Computed values

With r²SCAN+U, we obtain for Mg$_{30}$CoCrO$_{32}$ (space group P4/mmm) an E$_{VBM}$ − E$_{VBM}$(opposite spin) of 0.78 eV and an opposite-spin CBM relative to the overall CBM of 0.75 eV.

With vdW-DF3-opt2, we obtain for In$_{2}$CuAu$_{3}$Sn$_{3}$ (space group P3m1) a theoretical band-gap energy of 0.00 eV.

With DFT (r2SCAN), we obtain for Sr$_{24}$Hf$_{3}$ZrO$_{32}$ (space group Pm$\bar{3}$m) a shear modulus μ of 59 GPa and an E of 146 GPa.

Calculations on Sc2InS4 (space group Fd-3m) with DFT (r2SCAN) yield a net magnetic moment μ of 0.00 μ_B/atom.

With hybrid DFT (HSE06), we obtain for the MnF$_{5}$(021) surface (space group P2$_{1}$) (terminated by F over F, from the bulk band edges) (remark: The electron affinity lies outside the usual range, so it may be wrong) an E$_{vac}$ − E$_{VBM}$ of 11.44 eV.

Calculations on hole transport in ordered Ga$_{0.25}$Al$_{0.75}$As (space group P$\bar{4}$3m) with HSE06+SOC yield a Seebeck coefficient at 600 K and a carrier concentration of 1e+18 cm⁻³ of 593 μV/K, a Seebeck coefficient at 600 K and a carrier concentration of 1e+19 cm⁻³ of 396 μV/K, a Seebeck coefficient at 600 K and a carrier concentration of 1e+20 cm⁻³ of 214 μV/K and a Seebeck coefficient at 600 K and a carrier concentration of 1e+21 cm⁻³ of 87 μV/K.

With PBEsol on HSE06 bands+SOC, we obtain for MgCdSe2 (space group P-4m2) a one-third of the trace of the electron mobility tensor at 300 K of 379.8 cm²/(V s), a basal-plane electron mobility at 300 K of 383.9 cm²/(V s), a 300 K electron mobility along the crystallographic c-axis of 371.7 cm²/(V s), an electron mobility (strain-plane average, 300 K) of 383.9 cm²/(V s), an out-of-plane electron mobility at 300 K under in-plane strain of 371.7 cm²/(V s) and a hole mobility μ$_{h}$ at 300 K (averaged over directions) of 27.87 cm²/(V s).

Calculations on RbMgSbCl$_{6}$ (space group P312) with PET-OMat-S (machine-learned potential) yield an E$_{form}$ of -1.66 eV per atom.

With DFT-PBEsol, we obtain for Al$_{3}$PAsSb (space group C222) (remark: doubtful) a mean electronic dielectric constant ε$_{∞}$ of 10.18, an average lattice thermal conductivity at 300 K of 21.78 W m⁻¹ K⁻¹, an average lattice thermal conductivity of the isotopically pure crystal at 300 K of 22.03 W m⁻¹ K⁻¹ and a polarization-averaged long-wavelength refractive index of 3.191.

Calculations on crystalline MoW/ZrO$_{2}$ with DFT (r2SCAN) (remark: a learned potential made the glass; this method failed its lab check) yield an effective work function of 3.945 eV.

Calculations on K$_{2}$HfSeS$_{2}$ (space group Cmcm) with r²SCAN+rVV10 yield a Hf quadrupolar coupling constant C$_{Q}$ (absolute value) of 1108 MHz, a highest NQR transition frequency for Hf of 233 MHz, a principal EFG component V$_{zz}$ at the Se site of -3.54 ×10²¹ V/m², a (V$_{xx}$ − V$_{yy}$)/V$_{zz}$ at the Se site of 0.17, a principal EFG component V$_{zz}$ at the S site of 0.21 ×10²¹ V/m² and a (V$_{xx}$ − V$_{yy}$)/V$_{zz}$ at the S site of 0.79.

Calculations on Pb$_{2}$CdSnTe$_{4}$ (space group R3m) with HISS yield a theoretical minimum direct band gap of 1.239 eV and a hole conductivity effective mass (directional harmonic mean) of 0.444 m₀.

Calculations on Li2Hg2PSb (space group R3m) (-1.5% uniaxial strain along [1-100], other dimensions held) with DFT (r2SCAN) yield a minimum optical phonon frequency ω$_{min}$ at the Γ point (imaginary modes negative) of 27.71 cm^-1.

With r²SCAN+U, we obtain for NaCu4(AsO4)3 (space group C2/c) an energy above hull (E$_{hull}$) of 0.0 meV per atom and a crystallographic density D$_{x}$ of 4.78 g/cm³.

Calculations on Ag$_{5}$Au$_{2}$Zn (space group Pbam) with DFT (r2SCAN) yield a N(E$_{F}$) of 0.28 per eV per atom.

With DFT (r2SCAN), we obtain for Gd$_{3}$Pd$_{4}$Zn$_{4}$ (space group Immm) a cell volume per atom of 19.0 Å³/atom.